First-principles data

Formula	Symmetry	Functional	Unit cell volume (Z = 1) [Å³]
V2WB6	P6/mmm	MACE-MPA-0 (machine-learned potential)	73.06